{"compound": "Gd2 Ni2 O5", "space_group": "P4/mmm, No. 123", "method": "HSE06 hybrid DFT", "Young's modulus E from the HSE06 hybrid functional [GPa]": 137, "elastic shear modulus μ at the HSE06 level [GPa]": 51, "B_0 [GPa]": 148.6}